Simulation summary

Compound  Symmetry  Method  Remark  Result
LaAg3Al  Cm  r2SCAN+SOC  doubtful: it relaxed to a cell whose proportions differ from the given one's by over 8%  unit cell volume 219.7 Å³; number of formula units Z 2
monoclinic Ir$_{2}$Ge$_{3}$  C2/c, no. 15  PET-OMat-S (machine-learned potential)  -  unit cell volume (20 atoms) 361.9 Å³